Within DFT (r2SCAN), SrCaSn2O6 (Pmc21) is found to have an α<sub>e</sub> of 1.80, an electron polaron binding energy of 115 meV, a polaron effective mass m*<sub>p</sub> (electron) of 0.56 m0, a Fröhlich coupling constant α for holes of 4.56, a polaron binding energy for holes of 304 meV and an effective mass of the hole polaron of 8.2 m0.